Computed values

DFT (r2SCAN) gives a random alloy of CaAl1.5Ga2.5O7 (C2/c) an average aluminum–oxygen nearest-neighbour (NN) separation of 1.77 angstrom and an average gallium–oxygen nearest-neighbour (NN) separation of 1.84 angstrom.